Ni7Au (space group Fm-3m, cubic) by r²SCAN => energy above hull (E_hull) 99 meV/atom, E_coh 4.40 eV per atom, density of states at the Fermi level 1.17 per eV per atom, band value of the electronic specific heat coefficient 22.08 mJ/(mol K²), ρ_calc 11 g/cc, spin-orbit-corrected formation energy per atom 0.085 eV per atom
YMg4Ir (space group Pmma, orthorhombic) by r²SCAN => energy above hull (E_hull) 42 meV/atom, E_coh 3.33 eV per atom, density of states at the Fermi level 0.53 per eV per atom, band value of the electronic specific heat coefficient 7.44 mJ/(mol K²), ρ_calc 4.74 g/cc, spin-orbit-corrected formation energy per atom -0.307 eV per atom
GeSi3 (space group P-4m2, tetragonal) by r²SCAN => average atomic volume at 300 K 20.85 A^3/atom, theoretical density at a temperature of 300 K 3.12 g/cc, static bulk modulus 91 GPa, 0 K bulk modulus 89 GPa, 300 K bulk modulus 89 GPa, Cp at 300 K 82.8 J/(mol K)
Sr3Ta4O12 (space group Im-3, cubic) by r2SCAN, harmonic, at constant volume => lattice specific heat at 298 K in the harmonic approximation (r2SCAN) 376 J/(mol K)
Ti2W7 (space group P-3m1, trigonal), fixed Hf2W7 cell by PBEsol+DMFT => γel 19.017 mJ/(mol K²)
IrGe2 (space group Fm-3m) by r²SCAN => energy above hull (E_hull) 52 meV/atom, E_coh 5.18 eV per atom, density of states at the Fermi level 0.38 per eV per atom, band value of the electronic specific heat coefficient 2.67 mJ/(mol K²), ρ_calc 10.82 g/cc, spin-orbit-corrected formation energy per atom -0.207 eV per atom
Na2EuInSb2 (space group Pmc2_1, orthorhombic) by r2SCAN+rVV10 => energy above hull (E_hull) 58 meV/atom, E_coh 2.81 eV per atom, density of states at the Fermi level 0.40 per eV per atom, band value of the electronic specific heat coefficient 5.70 mJ/(mol K²), ρ_calc 5.18 g/cc, spin-orbit-corrected formation energy per atom -0.666 eV per atom
LaNi2ZnAl4 (space group Immm, orthorhombic) by r²SCAN => energy above hull (E_hull) 34 meV/atom, E_coh 4.21 eV per atom, density of states at the Fermi level 0.36 per eV per atom, band value of the electronic specific heat coefficient 6.72 mJ/(mol K²), ρ_calc 5.29 g/cc
Ca5Zn6 (space group Cmmm, orthorhombic) by r²SCAN => energy above hull (E_hull) 13 meV/atom, E_coh 2.01 eV per atom, density of states at the Fermi level 0.78 per eV per atom, band value of the electronic specific heat coefficient 20.2 mJ/(mol K²), ρ_calc 3.59 g/cc
Z phase (TaCrN), (100) in-plane biaxial strain of +1%, no out-of-plane cell relaxation by PBEsol+DMFT => γel 2.754 mJ/(mol K²)
TiVC (space group Pnma, orthorhombic) by r²SCAN => energy above hull (E_hull) 66 meV/atom, E_coh 6.29 eV per atom, density of states at the Fermi level 0.50 per eV per atom, band value of the electronic specific heat coefficient 3.57 mJ/(mol K²), ρ_calc 5.15 g/cc
La4Bi3Se (space group P2/c) by r2SCAN+rVV10 => energy above hull (E_hull) 15 meV/atom, E_coh 4.94 eV per atom, density of states at the Fermi level 0.33 per eV per atom, band value of the electronic specific heat coefficient 6.16 mJ/(mol K²), ρ_calc 7.63 g/cc, spin-orbit-corrected formation energy per atom -1.523 eV per atom
Pd4Si (space group Cmmm, orthorhombic) by r²SCAN => energy above hull (E_hull) 20 meV/atom, E_coh 4.69 eV per atom, density of states at the Fermi level 0.37 per eV per atom, band value of the electronic specific heat coefficient 4.30 mJ/(mol K²), ρ_calc 9.95 g/cc; vs observed: Pd4Si (amorphous): Sommerfeld coefficient 1.55 ×10⁻⁴ k_B/K per atom (specific heat), density 10.3 g/cm³ (298 K)
Y2Re3NiSi4 (space group P-4m2, tetragonal) by PBEsol+DMFT => γel 14.65 mJ/(mol K²)
TiVGe (space group I4/mmm, tetragonal) by PBEsol+DMFT => γel 4.908 mJ/(mol K²)
MgAl2Se4 (space group I-42m) by PET-OMAD-S (machine-learned potential) => lowest optical-branch frequency at the BZ center (negative for an imaginary mode) 84.58 cm⁻¹, linear CTE α_avg (300 K) 11.42 10⁻⁶/K, Grüneisen constant γ at 300 K 0.834, molar heat capacity at constant pressure and 300 K 160.16 J/(mol K), S(298.15 K) 225.54 J/(mol K)
Mn6Si2B (space group P-62m, hexagonal) by r²SCAN => 50 K vibrational entropy 7.2 J/(mol K), 100 K vibrational entropy 42.3 J/(mol K), 200 K vibrational entropy 130.5 J/(mol K), 298 K vibrational entropy 202.5 J/(mol K), 600 K vibrational entropy 347.4 J/(mol K), 1000 K vibrational entropy 459.0 J/(mol K)
Ti3Te7 (space group C2/m) by PET-MAD, harmonic, at constant volume, on a structure that the potential relaxed and DFT didn't => lattice specific heat Cv at 298 K (harmonic phonons, ML potential) 241 J/(mol K)
Rh3IrPt4 (space group C2/m, monoclinic) by r²SCAN => energy above hull (E_hull) 57 meV/atom, E_coh 5.75 eV per atom, density of states at the Fermi level 1.51 per eV per atom, band value of the electronic specific heat coefficient 28.48 mJ/(mol K²), ρ_calc 18.26 g/cc, spin-orbit-corrected formation energy per atom 0.010 eV per atom
Co2NiAlC (space group P4/mmm, tetragonal) by r²SCAN => energy above hull (E_hull) 158 meV/atom, E_coh 5.17 eV per atom, density of states at the Fermi level 0.53 per eV per atom, band value of the electronic specific heat coefficient 6.30 mJ/(mol K²), ρ_calc 6.94 g/cc
paramontroseite vanadium dioxide (VO2), (010) in-plane biaxial strain of -2.4%, no out-of-plane cell relaxation by PBEsol+DMFT => γel 24.603 mJ/(mol K²)
GaAl4N5 (space group I4/m, tetragonal) by r²SCAN => lowest optical-branch frequency at the BZ center (negative for an imaginary mode) 248.4 cm⁻¹, linear CTE α_avg (300 K) 7.106 10⁻⁶/K, linear thermal expansivity normal to the c-axis at 300 K 7.298 10⁻⁶/K, linear expansion coefficient α∥c at 300 K 6.722 10⁻⁶/K, Grüneisen constant γ at 300 K 1.785, molar heat capacity at constant pressure and 300 K 167.7 J/(mol K)
TaV (space group Cmcm, orthorhombic) by r²SCAN => energy above hull (E_hull) 40 meV/atom, E_coh 6.38 eV per atom, density of states at the Fermi level 0.70 per eV per atom, band value of the electronic specific heat coefficient 3.30 mJ/(mol K²), ρ_calc 12.16 g/cc, spin-orbit-corrected formation energy per atom -0.072 eV per atom
ZnSe2O5 (zinc diselenite) (space group Pbcn, orthorhombic) by r²SCAN => theoretical density at a temperature of 300 K 4.63 g/cc, static bulk modulus 69 GPa, 0 K bulk modulus 67 GPa, 300 K bulk modulus 65 GPa, Cp at 300 K 156.8 J/(mol K), heat capacity per unit mass at 300 K 0.516 J/(g K)
Pd8Se (space group I4/mmm, tetragonal) by r²SCAN => energy above hull (E_hull) 75 meV/atom, E_coh 3.95 eV per atom, density of states at the Fermi level 1.32 per eV per atom, band value of the electronic specific heat coefficient 27.99 mJ/(mol K²), ρ_calc 11.32 g/cc
IrGa2Ge (space group Cmcm, orthorhombic) by r²SCAN => energy above hull (E_hull) 137 meV/atom, E_coh 4.41 eV per atom, density of states at the Fermi level 0.26 per eV per atom, band value of the electronic specific heat coefficient 2.44 mJ/(mol K²), ρ_calc 10.28 g/cc, spin-orbit-corrected formation energy per atom -0.232 eV per atom
Mg5Au3 (space group P6_3/mcm, hexagonal) by r²SCAN => energy above hull (E_hull) 0.0 meV/atom, E_coh 2.89 eV per atom, density of states at the Fermi level 0.36 per eV per atom, band value of the electronic specific heat coefficient 6.72 mJ/(mol K²), ρ_calc 7.70 g/cc, spin-orbit-corrected formation energy per atom -0.552 eV per atom
Pd3In (space group Pm-3m, cubic) by PBEsol+DMFT => γel 4.732 mJ/(mol K²)
Ba3YIr2O9 (space group P63/mmc) by r²SCAN => 50 K vibrational entropy 40 J/(mol K), 100 K vibrational entropy 122 J/(mol K), 200 K vibrational entropy 267 J/(mol K), 298 K vibrational entropy 381 J/(mol K), 600 K vibrational entropy 615 J/(mol K), 1000 K vibrational entropy 800 J/(mol K)
MnSnSe4 (space group C2/m, monoclinic) by r2SCAN+rVV10 => energy above hull (E_hull) 41 meV/atom, E_coh 3.48 eV per atom, density of states at the Fermi level 0.12 per eV per atom, band value of the electronic specific heat coefficient 1.68 mJ/(mol K²), ρ_calc 5.69 g/cc, spin-orbit-corrected formation energy per atom -0.521 eV per atom
Ba2AuGaTe5 (space group Cmc2_1, orthorhombic) by r2SCAN+rVV10 => energy above hull (E_hull) 105 meV/atom, E_coh 3.63 eV per atom, density of states at the Fermi level 0.14 per eV per atom, band value of the electronic specific heat coefficient 2.97 mJ/(mol K²), ρ_calc 6.44 g/cc, spin-orbit-corrected formation energy per atom -0.975 eV per atom
Ca2YAg3 (space group Cmmm, orthorhombic) by r²SCAN => energy above hull (E_hull) 19 meV/atom, E_coh 3.11 eV per atom, density of states at the Fermi level 0.65 per eV per atom, band value of the electronic specific heat coefficient 9.12 mJ/(mol K²), ρ_calc 5.57 g/cc